Simulation summary

- NiCoGeO4 (space group P4122): r²SCAN+U unit cell volume (28 atoms) 288.1 Å³, volume per atom 10.29 Å³
- NpIr2Si2 (neptunium iridium silicide) (space group I4/mmm): r²SCAN volume of the conventional unit cell 174.2 Å³, number of atoms in the cell 10
- Ti3Ni4As4 (titanium nickel arsenide) (space group P-43m): r²SCAN unit cell volume 171.8 Å³, number of formula units Z 1
- KTcBr6 (potassium technetium bromide) (space group R-3): PET-OMat-S (machine-learned potential) cell volume (hexagonal axes, 24 atoms) 844.2 Å³